Computed values

Sc2AlN3 [#71] / DFT-HSE06 / longest N–neighbour distance in the first coordination sphere: 2.247 angstrom